Calculated properties

We ran r2SCAN+rVV10 on WNb3Se2S6 (space group Imm2, no. 44) and found that its plasma frequency is 1.77 eV, its rms Fermi velocity is 2.95 ×10⁵ m/s, its resistivity times mean free path is 51.4 ×10⁻¹⁶ Ω m², its lowest plasma frequency is 1.06 eV, its highest plasma frequency is 2.24 eV and its resistivity times mean free path along best axis is 31.2 ×10⁻¹⁶ Ω m².
When GaNi2FeN (space group P4/mmm, no. 123) is calculated with r2SCAN meta-GGA, the plasma frequency is 2.81 eV, the rms Fermi velocity is 3.98 ×10⁵ m/s, the resistivity times mean free path is 25.4 ×10⁻¹⁶ Ω m², the lowest plasma frequency is 2.74 eV, the highest plasma frequency is 2.94 eV and the resistivity times mean free path along best axis is 21.8 ×10⁻¹⁶ Ω m².
When PtRhNiZr (space group Pmmm, no. 47) is calculated with r2SCAN meta-GGA, the plasma frequency is 4.29 eV, the rms Fermi velocity is 4.75 ×10⁵ m/s, the resistivity times mean free path is 14.6 ×10⁻¹⁶ Ω m², the lowest plasma frequency is 3.84 eV, the highest plasma frequency is 4.57 eV and the resistivity times mean free path along best axis is 12.8 ×10⁻¹⁶ Ω m².
We ran r2SCAN meta-GGA on quaternary Heusler VFeCoAl (space group F-43m) and found that its plasma frequency is 3.47 eV, its rms Fermi velocity is 3.98 ×10⁵ m/s and its resistivity times mean free path is 17.0 ×10⁻¹⁶ Ω m².